Computed values

Crystal  Space group  System  Theory  Remark  Result
Y4Pd2In5  P2/m, no. 10  -  r²SCAN  -  ⟨q_Bader⟩(Y) 1.60 e; ⟨q_Bader⟩(Pd) -1.44 e; ⟨q_Bader⟩(In) -0.71 e
Hf3Cu8  Pnma, no. 62  -  r²SCAN  -  DOS at the Fermi level 0.57 per eV per atom
Ca2MgIr3Ge4  P-4m2  -  r²SCAN  -  formation energy -0.59 eV per atom
TiTa6Rh  Amm2, no. 38  -  r²SCAN  -  real part ε1 of the complex permittivity for 633 nm light -6.0; imaginary dielectric function ε2(633 nm) 22
Sc2AgZn16  R3m, no. 160  -  r²SCAN  -  (ρλ)_max (worst transport axis) 21.6 ×10⁻¹⁶ Ω m²
MgAl2Se2S2  R-3m, no. 166  -  r²SCAN+rVV10  -  shear elastic modulus 21.3 GPa; Young's modulus 54.0 GPa; Poisson's ratio 0.26; density 3.18 g/cm³; bulk modulus −V(∂P/∂V) 34.4 GPa; universal anisotropy index (5G_V/GR + KV/KR − 6) 1.9
Zr3SeS5  R3, no. 146  under biaxial strain of +0.5% in the (0001) plane  r²SCAN+D3(BJ)  -  computed energy gap 1.10 eV
MgCu4Au  F-43m, no. 216  -  r²SCAN  -  dNN(Cu–Cu) 2.43 angstrom; NN Cu–Au separation 2.85 angstrom; NN Mg–Cu separation 2.85 angstrom
Na3U4O12  R-3, no. 148  -  r²SCAN+U  -  formation energy -3.13 eV per atom
YPuO4  P4/mmm, no. 123  -  r²SCAN  -  atomic volume 12.5 Å3/atom
Er2HfS5  Pnma, no. 62  Zr substituting for Er  r²SCAN with HSE06 band edges  further charges may be stable  E_ZPL (hole capture, initial charge 0) 1.61 eV; relaxation energy for hole capture in charge state 0 0.23 eV; avg. phonon energy (h⁺ capture at q = 0) 29 meV; lower limit of the Huang-Rhys parameter for hole capture at q = 0 7.7; classical barrier for nonradiative hole capture in charge state 0 2.08 eV; PL peak position for radiative hole capture by the 0 charge state 1.38 eV
ordered Ni3Ge0.8Si0.2  P4/mmm, no. 123  -  r²SCAN  -  average Bader volume of Ni 10.5 Å3; average Bader volume of Ge 12.3 Å3; average Bader volume of Si 10.8 Å3
RhBi3  R-3c, no. 167  -  a learned potential, on a structure that the potential relaxed and DFT didn't  -  mean atomic volume of the structure optimised with a machine-learned potential and not with DFT 26.17 Å3/atom; ΔEf with both energy and relaxation from an ML potential instead of DFT -0.036 eV per atom; ΔE_MLIP vs. competing phases (MLIP-relaxed, not DFT-relaxed) 110 meV/atom
CaPtIn  Pnma, no. 62  -  r²SCAN  -  incompressibility 82 GPa
Ba6PdCu  P-31c, no. 163  (0001) slab, outermost layer a half-occupied layer of Cu, subsurface 3 Ba  r²SCAN  -  vertical relaxation of surface copper (negative towards the centre of the slab) -0.12 angstrom
CrCu5  Cm, no. 8  -  BEEF-vdW  doubtful: it includes the strain energy of another functional's geometry  formation energy 0.15 eV per atom
Sc4Al3Si  Pmm2, no. 25  -  r²SCAN  -  ⟨q_Bader⟩(Sc) 1.44 e; ⟨q_Bader⟩(Al) -1.08 e; ⟨q_Bader⟩(Si) -2.50 e
Sr3Ca3CoCu2Al3  Cm, no. 8  at p = 2 GPa  PBEsol  -  atomic volume 27.5 Å3/atom
ZrVFe  Imma, no. 74  -  r²SCAN + spin-orbit coupling  -  magnetic anisotropy energy density 0.49 MJ/m³; magnetocrystalline anisotropy (MCA) 0.072 meV per magnetic atom; spin magnetization 0.12 T
ScZnGa  Imm2  -  r²SCAN  -  shear elastic modulus 68.4 GPa; Young's modulus 163 GPa; Poisson's ratio 0.19; density 5.76 g/cm³; bulk modulus −V(∂P/∂V) 85.5 GPa; universal anisotropy index (5G_V/GR + KV/KR − 6) 0.20
Ag2ZrSn  P4/mmm, no. 123  -  r²SCAN  -  shear elastic modulus 37.8 GPa; Young's modulus 101 GPa; Poisson's ratio 0.33; density 8.82 g/cm³; bulk modulus −V(∂P/∂V) 99.2 GPa; universal anisotropy index (5G_V/GR + KV/KR − 6) 2.3
Pd4Cu3Sb  Pmma  -  r²SCAN  -  DOS at the Fermi level 0.32 per eV per atom
HgCoC4N4Se4  I-4, no. 82  under biaxial strain of +0.8% in the (001) plane  PBEsol  doubtful: it relaxed to a cell whose proportions differ from the given one's by over 8%  CBM effective mass 2.40 m₀
Y2GeSe  R-3m, no. 166  -  r²SCAN  -  magnetization M 0.00 μ_B/atom